First-principles data

According to r²SCAN+rVV10 with HSE06 band edges, hydrogen at an interstitial site (H_i) in Pb2Ti3O8 in C2/m, monoclinic has a transition level above valence band (+1/-1) of 2.33 eV and a transition level below conduction band (+1/-1) of 0.49 eV.